rVV10 predicts that V5MoFe4 (space group P4/mmm) (remark: doubtful) has a spin polarization near EF of 49.89 %. r2SCAN gives the (100) surface of Fe7Ir (space group I4/mmm) (6.0 Å film) (remark: doubtful) a spin polarization near EF of -59.06 %. AM05 predicts that VKCs₂Cl₆ (space group Fm3̄m) has a spin polarization near EF of 100 % and a maximum site-projected spin moment of 1.959 μB. As measured, unstrained PbFe0.5Nb0.5O3 (alloy, rhombohedral perovskite, R3) has an ordered moment of 0.8 μB (polycrystal, for Fe, 77 K, neutron diffraction). PBEsol predicts that NbFePb₂O₆ (space group Fm3̄m) (under uniaxial strain of +2.4% in the [110] direction) (remark: not the ground state) has a spin polarization near EF of -4.42 %, a maximum site-projected spin moment of 3.872 μB, an E_strained − E_unstrained of 3.552 meV atom⁻¹ and a uniaxial tensile stress (negative in compression) of 4.099 GPa. PBEsol gives P(Te) (next to 2 V and 1 Zr) in a sheet of V₂ZrTe₆ (substituted fraction x = 1/18) (remark: doubtful) a spin polarization near EF of 16.01 % and a total spin magnetic moment of the cell of 4.549 μB. PBEsol predicts that a (001) film of Rh3Ni4 (about 12 Å thick ({100} on the underlying cubic axes), with Ir for the outermost Rh) has a spin polarization near EF of -19.59 %. optB88-vdW gives RuCa₄O₆ (space group R3̄c) a spin polarization near EF of -77.46 % and a maximum site-projected spin moment of 1.278 μB.